Computed values

Crystal & Symmetry & Method & Result \\
\hline
NiIn2 & Fm-3m & LDA & cell volume 220.7 Å³; number of formula units Z 4 \\
Ga$_2$Cu$_2$PtNi$_2$ & C2/m & r2SCAN & cell volume 175.0 Å³; number of atoms in the cell 14 \\
Sn$_2$InI$_4$Cl & I4/mcm & r2SCAN & cell volume 1141 Å³; number of atoms in the cell 32; volume per atom 35.65 Å³ \\
Zn$_3$Cu$_3$OS$_5$ & P3m1 & LDA & cell volume (Z = 1) 192.5 Å³ \\
IrCoZr$_2$Sb$_2$ & Pm & r2SCAN & cell volume (24 atoms) 478.3 Å³; volume per atom 19.93 Å³ \\
Cs$_2$ClBr & P4/mmm & WC & cell volume 141.4 Å³; number of formula units Z 1 \\
Sb2S3 & Cmc21 & r2SCAN+rVV10 & cell volume (Z = 8) 1014 Å³ \\
AlCuNi & Cmcm & PBEsol & cell volume (Z = 4) 139.5 Å³; volume per atom 11.63 Å³ \\
CdCl$_2$ & R-3m & PET-MAD-S 1.6+D3(BJ) (machine-learned potential) & cell volume (hexagonal axes, 9 atoms) 222.1 Å³; volume per atom 24.68 Å³ \\
K3AuO & Pm-3m & PW91 & cell volume (Z = 1) 148.6 Å³; volume per atom 29.73 Å³ \\
Mo$_2$WSi$_6$ & Immm & PBEsol & cell volume (18 atoms) 239.7 Å³; volume per atom 13.32 Å³ \\
rock-salt TiC & Fm-3m & PBE & cell volume (8 atoms) 81.36 Å³; volume per atom 10.17 Å³ \\